Simulation summary

## Li2MgGeO4 (Pmn2_1, no. 31)
r²SCAN+U, scaled to measurement results
r²SCAN+U emission energy Eem of Mn²⁺: 2.45 eV

## KAg3Zn2Cl8 (potassium silver zinc chloride) (P-43m, no. 215)
r²SCAN+U, scaled to measurement results
r²SCAN+U emission energy Eem of Mn²⁺: 2.49 eV

## BaMgZnSe3 (barium magnesium zinc selenide) (Cmcm, no. 63)
r²SCAN+U, scaled to measurement results
r²SCAN+U emission energy Eem of Mn²⁺: 1.87 eV